{"compound": "hexagonal V3InC2", "space_group": "P63/mmc, No. 194", "method": "DFT-r2SCAN", "net magnetic moment μ [Bohr magnetons per atom]": 0.0}